Simulation summary

Li7Ba3Au2 in P-3m1 was studied in r2SCAN, where its ρ equals 3.98 g/cm3, its energy relative to competing phases equals 19 meV atom⁻¹, its crystal binding energy relative to isolated atoms equals 2.26 eV/atom and its density of states at the Fermi energy equals 0.70 per eV per atom.